## cubic Fe2CoPb in F-43m, no. 216
DFT (r2SCAN) results
average volume per atom: 14.2 Å³ per atom

## monoclinic La3Cu2Al4 in C2/m, no. 12
DFT (r2SCAN) results
hyperbolic spectral bandwidth Δ(ħω): 0.00 eV
mean interband ε″ (800–2500 nm): 38

## tetragonal AgSiBO4 in I-4, no. 82
DFT (r2SCAN) results
elastic tensor component C11: 233 GPa
elastic tensor component C12: 68.8 GPa
elastic tensor component C13: 106 GPa
elastic tensor component C33: 199 GPa
elastic tensor component C44: 49.3 GPa
elastic tensor component C66: 63.0 GPa

## NiAl2O4 in Imma
r2SCAN+U results
energy above the hull (EAH): 61 meV atom⁻¹
theoretical density: 4.43 g/cm3
experimental value: NiAl2O4 (spinel, Fd-3m): density 4.52 g/cm³ (X-ray density)